Calculated properties

According to PET-OMat-S (machine-learned potential), BaTiS$_3$ (P6$_3$/mmc) has a unit-cell volume of 233.8 Å³ and a number of formula units Z of 2.
At the PET-OMat-S (machine-learned potential) level, Sr$_2$Tl$_2$NP (Pmmm) shows a unit cell volume of 175.5 Å³ and a number of formula units Z of 1.
At the PET-MAD-S 1.6 (machine-learned potential) level, TiTaNbMo$_3$ (Cmm2) shows a unit-cell volume of 198.2 Å³ and a number of atoms in the cell of 12.
At the PBEsol level, WB2 (R-3m) shows a cell volume (hexagonal axes, Z = 6) of 163.3 Å³.